Simulation summary

According to r2SCAN meta-GGA, monoclinic YAgW2O8 (space group C2/m) (at 300 K) has a κ_L along a of 1.3 W/(m·K), a lattice contribution to the b-axis thermal conductivity of 1.2 W/(m·K) and a κ_L along c of 1.3 W/(m·K).

At the r2SCAN meta-GGA level, Sr3Ru2O7 (space group Ccce) (at 300 K) shows a lattice thermal conductivity κ_L of 1.5 W/(m·K), a κ_lat without phonon-isotope scattering of 1.5 W/(m·K), a phonon thermal conductivity for a grain size of 100 nm of 1.4 W/(m·K), a lattice thermal diffusivity α_L of 0.56 mm²/s, a volumetric heat capacity at constant volume of 2.62 MJ/(m³ K) and a heat-capacity-weighted anharmonic linewidth (% of frequency) of 5.4.

At the r2SCAN+U level, orthorhombic MgScMoO4 (space group Imma) (at 300 K) shows a lattice thermal conductivity κ_L of 31 W/(m·K), a κ_lat without phonon-isotope scattering of 33 W/(m·K), a phonon thermal conductivity for a grain size of 100 nm of 12 W/(m·K), a lattice thermal diffusivity α_L of 12 mm²/s, a volumetric heat capacity at constant volume of 2.62 MJ/(m³ K) and a heat-capacity-weighted anharmonic linewidth (% of frequency) of 0.72.

At the r2SCAN+rVV10 level, tetragonal Ba4In2Te2Se5 (space group P4/mbm) (at 600 K) shows a κ_L along a of 0.55 W/(m·K), a lattice contribution to the b-axis thermal conductivity of 0.55 W/(m·K) and a κ_L along c of 0.55 W/(m·K).

According to r2SCAN+U, orthorhombic ZnAlCrO4 (space group Imma) (at 600 K) has a κ_L along a of 14 W/(m·K), a lattice contribution to the b-axis thermal conductivity of 15 W/(m·K) and a κ_L along c of 15 W/(m·K).

At the r2SCAN+rVV10 level, monoclinic Ba6Te5Se (space group C2/m) (at 600 K) shows a κ_L along a of 2.4 W/(m·K), a lattice contribution to the b-axis thermal conductivity of 2.2 W/(m·K) and a κ_L along c of 2.4 W/(m·K).

According to r2SCAN meta-GGA, triclinic La3InCrS7 (space group P1) (at 300 K) has a κ_L along a of 0.84 W/(m·K), a lattice contribution to the b-axis thermal conductivity of 0.62 W/(m·K) and a κ_L along c of 0.66 W/(m·K).

According to r2SCAN meta-GGA, orthorhombic lanthanum aluminate (space group Imma) (at 600 K) has a lattice thermal conductivity κ_L of 5.6 W/(m·K), a κ_lat without phonon-isotope scattering of 5.6 W/(m·K), a phonon thermal conductivity for a grain size of 100 nm of 5.2 W/(m·K), a lattice thermal diffusivity α_L of 1.6 mm²/s, a volumetric heat capacity at constant volume of 3.50 MJ/(m³ K) and a heat-capacity-weighted anharmonic linewidth (% of frequency) of 4.7.

According to r2SCAN meta-GGA, hexagonal Ca6VN5 (space group P6_3/mcm) (at 300 K) has a κ_L along a of 2.9 W/(m·K), a lattice contribution to the b-axis thermal conductivity of 2.9 W/(m·K) and a κ_L along c of 4.2 W/(m·K).

According to r2SCAN meta-GGA, orthorhombic SrSF (space group Cmce) (at 300 K) has a κ_L along a of 3.0 W/(m·K), a lattice contribution to the b-axis thermal conductivity of 3.9 W/(m·K) and a κ_L along c of 4.0 W/(m·K).

At the r2SCAN meta-GGA level, langasite-type La3Ga5HfO14 (at 300 K) shows a lattice thermal conductivity κ_L of 1.4 W/(m·K), a κ_lat without phonon-isotope scattering of 1.4 W/(m·K), a phonon thermal conductivity for a grain size of 100 nm of 1.3 W/(m·K), a lattice thermal diffusivity α_L of 0.58 mm²/s, a volumetric heat capacity at constant volume of 2.40 MJ/(m³ K) and a heat-capacity-weighted anharmonic linewidth (% of frequency) of 3.6.

According to r2SCAN meta-GGA, monoclinic Sr3UZr2N6 (space group C2/m) (at 600 K) (remark: metallic, and in good metals electrons carry most of the heat; the lattice part leaves out scattering by electrons, so may be too high) has a κ_L along a of 3.5 W/(m·K), a lattice contribution to the b-axis thermal conductivity of 3.4 W/(m·K) and a κ_L along c of 3.5 W/(m·K).

According to r2SCAN meta-GGA, tetragonal NaGdO2 (space group I4_1/amd) (at 600 K) has a κ_L along a of 3.0 W/(m·K), a lattice contribution to the b-axis thermal conductivity of 3.0 W/(m·K) and a κ_L along c of 2.5 W/(m·K).

At the r2SCAN meta-GGA level, LiMoRuGa (space group F-43m) (at 300 K) (remark: metallic, and in good metals electrons carry most of the heat; the lattice part leaves out scattering by electrons, so may be too high) shows a lattice thermal conductivity κ_L of 24 W/(m·K), a κ_lat without phonon-isotope scattering of 27 W/(m·K), a phonon thermal conductivity for a grain size of 100 nm of 15 W/(m·K), a lattice thermal diffusivity α_L of 8.9 mm²/s, a volumetric heat capacity at constant volume of 2.68 MJ/(m³ K) and a heat-capacity-weighted anharmonic linewidth (% of frequency) of 0.38.

At the r2SCAN meta-GGA level, monoclinic Nd3Si2O8Cl (space group C2/c) (at 600 K) shows a κ_L along a of 1.0 W/(m·K), a lattice contribution to the b-axis thermal conductivity of 1.1 W/(m·K) and a κ_L along c of 1.4 W/(m·K).

At the r2SCAN meta-GGA level, Na3Mg(CO3)(PO4) (space group P21/m) (at 300 K) shows a lattice thermal conductivity κ_L of 1.8 W/(m·K), a κ_lat without phonon-isotope scattering of 1.8 W/(m·K), a phonon thermal conductivity for a grain size of 100 nm of 1.7 W/(m·K), a lattice thermal diffusivity α_L of 0.74 mm²/s and a volumetric heat capacity at constant volume of 2.49 MJ/(m³ K).

At the r2SCAN meta-GGA level, AgAlO2 (space group P63/mmc) (at 300 K) shows a lattice thermal conductivity κ_L of 43 W/(m·K), a κ_lat without phonon-isotope scattering of 44 W/(m·K), a phonon thermal conductivity for a grain size of 100 nm of 27 W/(m·K), a lattice thermal diffusivity α_L of 16 mm²/s, a volumetric heat capacity at constant volume of 2.76 MJ/(m³ K) and a heat-capacity-weighted anharmonic linewidth (% of frequency) of 0.84.

According to r2SCAN+U, calcite-type iron borate (at 600 K) has a κ_L along a of 8.3 W/(m·K), a lattice contribution to the b-axis thermal conductivity of 8.3 W/(m·K) and a κ_L along c of 7.3 W/(m·K).

At the r2SCAN+rVV10 level, rhombohedral MnPt3O8 (space group R-3m) (at 600 K) shows a lattice thermal conductivity κ_L of 36 W/(m·K), a κ_lat without phonon-isotope scattering of 36 W/(m·K), a phonon thermal conductivity for a grain size of 100 nm of 20 W/(m·K), a lattice thermal diffusivity α_L of 11 mm²/s, a volumetric heat capacity at constant volume of 3.28 MJ/(m³ K) and a heat-capacity-weighted anharmonic linewidth (% of frequency) of 0.65.

At the r2SCAN meta-GGA level, La3PdO6 (space group R-3) (at 300 K) shows a κ_L along a of 5.6 W/(m·K), a lattice contribution to the b-axis thermal conductivity of 5.6 W/(m·K) and a κ_L along c of 4.2 W/(m·K).

At the r2SCAN meta-GGA level, rhombohedral barium titanate (at 300 K) shows a lattice thermal conductivity κ_L of 7.3 W/(m·K), a κ_lat without phonon-isotope scattering of 7.4 W/(m·K), a phonon thermal conductivity for a grain size of 100 nm of 5.1 W/(m·K), a lattice thermal diffusivity α_L of 2.9 mm²/s, a volumetric heat capacity at constant volume of 2.56 MJ/(m³ K) and a heat-capacity-weighted anharmonic linewidth (% of frequency) of 2.5. In the lab, BaTiO3 (P4mm) shows a thermal conductivity of 4.8 W/(m K) (250 K).

According to r2SCAN meta-GGA, epsilon-vanadyl phosphate (space group Cc) (at 600 K) has a lattice thermal conductivity κ_L of 2.9 W/(m·K), a κ_lat without phonon-isotope scattering of 2.9 W/(m·K), a phonon thermal conductivity for a grain size of 100 nm of 2.5 W/(m·K), a lattice thermal diffusivity α_L of 0.95 mm²/s, a volumetric heat capacity at constant volume of 3.05 MJ/(m³ K) and a heat-capacity-weighted anharmonic linewidth (% of frequency) of 3.6.

At the r2SCAN meta-GGA level, Sc2Zr3Fe2 (space group C2/m) (at 600 K) (remark: metallic, and in good metals electrons carry most of the heat; the lattice part leaves out scattering by electrons, so may be too high) shows a κ_L along a of 2.4 W/(m·K), a lattice contribution to the b-axis thermal conductivity of 3.4 W/(m·K) and a κ_L along c of 2.7 W/(m·K).

According to r2SCAN meta-GGA, rock-salt potassium hydride (at 300 K) has a lattice thermal conductivity κ_L of 7.9 W/(m·K), a κ_lat without phonon-isotope scattering of 8.2 W/(m·K), a phonon thermal conductivity for a grain size of 100 nm of 5.4 W/(m·K), a lattice thermal diffusivity α_L of 5.8 mm²/s, a volumetric heat capacity at constant volume of 1.37 MJ/(m³ K) and a heat-capacity-weighted anharmonic linewidth (% of frequency) of 5.1.

At the r2SCAN meta-GGA level, rhombohedral yttrium borate (space group R-3c) (at 300 K) shows a lattice thermal conductivity κ_L of 6.5 W/(m·K), a κ_lat without phonon-isotope scattering of 6.6 W/(m·K), a phonon thermal conductivity for a grain size of 100 nm of 4.8 W/(m·K), a lattice thermal diffusivity α_L of 2.9 mm²/s, a volumetric heat capacity at constant volume of 2.28 MJ/(m³ K) and a heat-capacity-weighted anharmonic linewidth (% of frequency) of 2.0.

According to r2SCAN+U, trigonal nickel tantalate (space group P321) (at 600 K) has a lattice thermal conductivity κ_L of 3.9 W/(m·K), a κ_lat without phonon-isotope scattering of 3.9 W/(m·K), a phonon thermal conductivity for a grain size of 100 nm of 2.9 W/(m·K), a lattice thermal diffusivity α_L of 1.1 mm²/s, a volumetric heat capacity at constant volume of 3.48 MJ/(m³ K) and a heat-capacity-weighted anharmonic linewidth (% of frequency) of 4.1.

According to r2SCAN+U, low-temperature 2H-barium manganite (at 600 K) has a lattice thermal conductivity κ_L of 6.2 W/(m·K), a κ_lat without phonon-isotope scattering of 6.3 W/(m·K), a phonon thermal conductivity for a grain size of 100 nm of 5.6 W/(m·K), a lattice thermal diffusivity α_L of 2.2 mm²/s, a volumetric heat capacity at constant volume of 2.80 MJ/(m³ K) and a heat-capacity-weighted anharmonic linewidth (% of frequency) of 3.9.

At the r2SCAN+U level, orthorhombic CuFeO(PO4) (space group Pnma) (at 300 K) shows a lattice thermal conductivity κ_L of 4.8 W/(m·K), a κ_lat without phonon-isotope scattering of 4.9 W/(m·K), a phonon thermal conductivity for a grain size of 100 nm of 3.4 W/(m·K), a lattice thermal diffusivity α_L of 1.8 mm²/s, a volumetric heat capacity at constant volume of 2.64 MJ/(m³ K) and a heat-capacity-weighted anharmonic linewidth (% of frequency) of 1.9.

At the r2SCAN meta-GGA level, CuPtPS2 (space group Cmc21) (at 300 K) shows a lattice thermal conductivity κ_L of 15 W/(m·K), a κ_lat without phonon-isotope scattering of 16 W/(m·K), a phonon thermal conductivity for a grain size of 100 nm of 6.7 W/(m·K), a lattice thermal diffusivity α_L of 7.1 mm²/s, a volumetric heat capacity at constant volume of 2.17 MJ/(m³ K) and a heat-capacity-weighted anharmonic linewidth (% of frequency) of 0.76.

According to r2SCAN meta-GGA, hexagonal tantalum digermanide (space group P6_222) (at 600 K) (remark: metallic, and in good metals electrons carry most of the heat; by r2SCAN, their part is 17 W/(m K) at 300 K; the lattice part leaves out scattering by electrons, so may be too high) has a κ_L along a of 3.8 W/(m·K), a lattice contribution to the b-axis thermal conductivity of 3.8 W/(m·K) and a κ_L along c of 5.3 W/(m·K).

According to r2SCAN meta-GGA, orthorhombic tritin tetroxide (space group Pbam) (at 300 K) has a κ_L along a of 2.5 W/(m·K), a lattice contribution to the b-axis thermal conductivity of 4.2 W/(m·K) and a κ_L along c of 12 W/(m·K).

At the r2SCAN+U level, trigonal Ag2FeInO4 (space group P-3m1) (at 600 K) shows a lattice thermal conductivity κ_L of 6.8 W/(m·K), a κ_lat without phonon-isotope scattering of 6.8 W/(m·K), a phonon thermal conductivity for a grain size of 100 nm of 4.9 W/(m·K), a lattice thermal diffusivity α_L of 2.4 mm²/s, a volumetric heat capacity at constant volume of 2.88 MJ/(m³ K) and a heat-capacity-weighted anharmonic linewidth (% of frequency) of 6.9.